formula	space group	method	result
PdUSe3	Pnma	DFT (r2SCAN)	volume magnetization μ_0M 0.21 T; spin polarisation P(E_F) 70 %
FeIr3	I4/mmm	DFT (r2SCAN)	volume magnetization μ_0M 0.75 T; magnitude of the spin polarization at the Fermi level 1 %; E(lowest non-FM order) − E(FM) 5 meV per magnetic atom
Ba2MgAg	Amm2	DFT (r2SCAN)	volume magnetization μ_0M 0.009 T; spin polarisation P(E_F) -2 %
YScGe	I4/mmm	DFT (r2SCAN)	volume magnetization μ_0M 0.14 T; spin polarisation P(E_F) 53 %